Computed values

Formula & Symmetry & Method & Result \\
\hline
Pd₂Ge & P4/nmm, tetragonal & PET-OMat-S (machine-learned potential) & unit cell volume 95.33 Å³; number of atoms in the cell 6; volume per atom 15.89 Å³ \\
KAu₂As & I-42d, tetragonal & PBEsol & unit cell volume (Z = 4) 501.9 Å³; volume per atom 31.37 Å³ \\
VMo3N4 & P-3m1 & r²SCAN & unit cell volume (8 atoms) 77.62 Å³ \\
LuIrBr & P-3m1 & r²SCAN+rVV10 & unit cell volume 153.5 Å³; number of atoms in the cell 6 \\